DFT results

## cubic zirconium dioxide in #225
MACE-MPA-0 (machine-learned potential) results
unit cell volume (12 atoms): 137.2 Å³

## Al6Si5 in R-3c
r2SCAN+rVV10 results
unit cell volume (hexagonal axes, 66 atoms): 1266 Å³

## GaInSb$_2$ in #122
HSE06+D3 results
unit cell volume: 485.3 Å³
number of atoms in the cell: 16

## rock salt hafnium nitride in #225
PET-OMat-S (machine-learned potential) results
unit cell volume: 93.20 Å³
number of atoms in the cell: 8
volume per atom: 11.65 Å³